Simulation summary

## K2PdTe3O12 in R-3m, no. 166
HSE06 hybrid DFT results
theoretical bandgap: 3.04 eV

## Chevrel phase TmMo6Se8
r2SCAN meta-GGA results
elastic constant C15: 3.9 GPa

## Zr2Ru5AlB2 in P4/mbm
r2SCAN meta-GGA results
2p-projected electron count per B site in the occupied bands: 2.4
normalized first moment of the occupied B 2p projected density of states about E_F: -3.93 eV

## HoPt2In in P63/mmc, no. 194
r2SCAN meta-GGA results
plasma frequency ω_p: 4.90 eV
v_F,rms: 5.73 ×10⁵ m/s
ρλ: 13.4 ×10⁻¹⁶ Ω m²
lowest Drude plasma frequency: 4.50 eV
highest plasma frequency ω_p in any direction: 5.08 eV
electrical resistivity times electron mean free path (ρ·λ) for transport along the best axis: 12.4 ×10⁻¹⁶ Ω m²

## BaSrHfO4 in I4mm
r2SCAN meta-GGA results
bulk modulus divided by modulus of rigidity: 2.06
P-wave velocity V_P: 5.44 km s⁻¹
shear wave velocity: 2.95 km s⁻¹
mean acoustic wave velocity: 3.30 km s⁻¹
Debye temperature θ_D: 389 K
κ_min: 1.0 W m⁻¹ K⁻¹

## CsRbAgSb in Ama2, no. 40, +3% biaxial strain in the (001) plane, other dimensions held
HSE06 hybrid DFT results
theoretical smallest direct gap: 1.590 eV

## Ti3Co4As4 in Pm, no. 6
r2SCAN meta-GGA results
elastic shear modulus: 70.4 GPa
elastic modulus (E): 182 GPa
Poisson's ratio: 0.29
ρ: 7.16 g/cm³
hydrostatic bulk modulus: 146 GPa
universal elastic anisotropy (A_U): 0.12

## RuPd2NiGe2 in P-4m2, no. 115, +1.5% uniaxial strain along [001], other dimensions held
DFT (PBEsol) results
lowest optical-branch frequency at the BZ center (negative for an imaginary mode): 80.35 cm-1

## Y2WO6 in P212121, no. 19, at 600 K
r2SCAN meta-GGA results
ω at 50% κ_ph accumulation: 50 cm-1
ω at 90% κ_ph accumulation: 119 cm-1

## Rh4Zn5Ge in C2/m
r2SCAN meta-GGA results
4d-projected electron count per Rh site in the occupied bands: 8.7
normalized first moment of the occupied Rh 4d projected density of states about E_F: -2.50 eV
3d-projected electron count per Zn site in the occupied bands: 10
normalized first moment of the occupied Zn 3d projected density of states about E_F: -7.41 eV
4s-projected electron count per Ge site in the occupied bands: 1.4
normalized first moment of the occupied Ge 4s projected density of states about E_F: -9.87 eV

## ilmenite-type MgSnO3 in R-3, Mn on Sn's site, in the growth that favours it most
r2SCAN with HSE06 band edges results
charge-state +1 formation energy (E_F at the VB maximum): -0.49 eV
charge-state 0 formation energy (E_F at the VB maximum): 0.42 eV
charge-state -1 formation energy (E_F at the VB maximum): 4.20 eV
charge-state -2 formation energy (E_F at the VB maximum): 8.75 eV

## (11-20) RbNiBr3 surface in P63/mmc, no. 194, outermost layer Br, subsurface RbNiBr, from the bulk band edges
r2SCAN+U+rVV10 results
surface EA: 4.09 eV

## Ti4WCo3 in P4/mmm
HSE12 results
volume: 13.6 A^3/atom

## MgSn2O5 in Cmcm, no. 63, Mg self-interstitial (Mg(i))
HSE06 hybrid DFT results
remark: further charges may be stable
(2+/+) charge transition level above the VBM: 3.41 eV
(2+/+) charge transition level below the CBM: 0.19 eV
(+/0) charge transition level above the VBM: 3.55 eV
(+/0) charge transition level below the CBM: 0.05 eV

## HgI in I4/mmm, no. 139
evGW0@r2SCAN results
theoretical smallest direct gap: 3.327 eV

## Y2Pd3CuGe4 in P-4m2, no. 115
r2SCAN meta-GGA results
elastic shear modulus: 31.5 GPa
elastic modulus (E): 87.0 GPa
Poisson's ratio: 0.38
ρ: 7.85 g/cm³
hydrostatic bulk modulus: 121 GPa
universal elastic anisotropy (A_U): 0.53

## CaGeSe2 in Pmn21, no. 31
r2SCAN+rVV10 results
formation enthalpy: -1.23 eV atom⁻¹

## ScAg4/3C-SiC(001) Schottky junction
r2SCAN with HSE06 band edges results
remark: this method failed its lab check
n-type Schottky barrier: 0.40 eV
p-type Schottky barrier: 1.82 eV

## Hf2Ni6Al in P-3m1, no. 164
r2SCAN meta-GGA results
σ_abs/V for a small spherical nanoparticle in water at λ = 400–700 nm: 15 μm²/μm³
σ_abs/V for a small spherical nanoparticle in water at λ = 700–1350 nm: 4.2 μm²/μm³

## ZrMn6Ga2Sn4 in P6/mmm, no. 191
r2SCAN meta-GGA results
net spin moment: 0.00 μ_B/atom

## (0 1 0) orthorhombic SmCoO3 surface, outermost layer half a plane of Co, subsurface O, from the bulk band edges
HSE06 hybrid DFT results
remark: 4f levels left out
surface EA: 3.95 eV

## Ti4O5 in I4/m, no. 87, +2% biaxial strain in the (001) plane
MS0 results
DOS within ~0.2 eV of E_F: 0.491 states/eV per atom

## Bi3MnO7 in Pm, no. 6
HSE06 hybrid DFT results
theoretical direct band gap: 1.23 eV
theoretical energy gap including spin-orbit interaction: 1.23 eV

## Sr6S5Se in C2/m, no. 12
PET-OMat-S (machine-learned potential) results
formation enthalpy: -2.14 eV atom⁻¹